At the PET-MAD-S 1.6 (machine-learned potential) level, AgI3 (R-3m, No. 166) shows a volume of the unit cell (hexagonal axes, 12 atoms) of 479.6 Å³.

According to HSE06, HfTaZrSi6 (P2, No. 3) has a unit cell volume of 139.8 Å³ and a number of formula units Z of 1.

At the PBE+U level, Au10NiPb3O12 (C2, No. 5) shows a volume of the unit cell of 815.9 Å³, a number of formula units Z of 2 and a volume per atom of 15.69 Å³.

According to PET-OMat-S (machine-learned potential), YZrZn6 (P-6m2) has a unit cell volume (Z = 1) of 140.3 Å³.

According to r2SCAN+U, CaMn6SiO12 (I41/acd) has a cell volume of 1706 Å³ and a number of formula units Z of 8.

At the HSE06 level, Cd2OS (I-42d, No. 122) shows a unit cell volume (Z = 4) of 328.1 Å³.

At the PBEsol level, Zn4Te3Se (P-43m, No. 215) shows a unit cell volume of 212.2 Å³ and a number of formula units Z of 1.

At the PBEsol level, HgZn10Tl (I41/amd, No. 141) shows a conventional cell volume (48 atoms) of 787.7 Å³.

According to PBEsol, NbRu (P4/mmm) has a volume of the unit cell of 31.16 Å³ and a number of formula units Z of 1.

At the PBEsol level, Ga3InN4 (P-43m) shows a unit-cell volume of 98.56 Å³ and a number of formula units Z of 1.

At the HSE06 level, gamma-Ca2GeO4 shows a volume of the unit cell (Z = 4) of 406.6 Å³.

According to PBEsol, Cs2SI3ClBr2 (Fmm2, No. 42) has a conventional cell volume of 1290 Å³ and a number of atoms in the cell of 36.

At the r2SCAN level, FePt4 (I4/m, No. 87) shows a unit cell volume (Z = 2) of 148.5 Å³ and a volume per atom of 14.85 Å³.

According to PBEsol, LuCo3Ag2 (P6/mmm) has a volume of the unit cell (6 atoms) of 91.22 Å³ and a volume per atom of 15.20 Å³.

At the MACE-MPA-0 (machine-learned potential) level, BaSrZrSnO6 (I-4, No. 82) shows a unit cell volume (Z = 2) of 290.6 Å³.

At the SevenNet-l3i5 (machine-learned potential) level, LiNbO2 (P-3m1, No. 164) shows a unit cell volume (Z = 4) of 174.4 Å³ and a volume per atom of 10.90 Å³.

At the r2SCAN level, CaPt7Sb2P2 (I4/mmm, No. 139) shows a unit cell volume (24 atoms) of 453.4 Å³ and a volume per atom of 18.89 Å³.

According to LAK, WC-type NbN has a volume of the conventional unit cell (2 atoms) of 22.30 Å³.

According to r2SCAN+rVV10, AlPS4 (I222, No. 23) has a unit cell volume (12 atoms) of 292.9 Å³.

At the PET-OMAD-S (machine-learned potential) level, PdAs2 (Pa-3, No. 205) shows a cell volume V (Z = 4) of 215.3 Å³.

According to vdW-DF-cx, BiSeCl (P63mc, No. 186) has a conventional cell volume of 176.5 Å³ and a number of formula units Z of 2.

At the PBE level, CSi3 (P-4m2) shows a unit cell volume of 59.47 Å³ and a number of atoms in the cell of 4.

At the MACE-MPA-0 (machine-learned potential) level, LaPt2Al2 (I4/mmm, No. 139) shows a conventional cell volume of 198.4 Å³ and a number of formula units Z of 2.

At the MACE-MPA-0 (machine-learned potential) level, Cr2FePd2 (Cmcm, No. 63) (remark: doubtful: it relaxed to a cell whose proportions differ from the given one's by over 8%) shows a unit-cell volume (20 atoms) of 269.4 Å³ and a volume per atom of 13.47 Å³.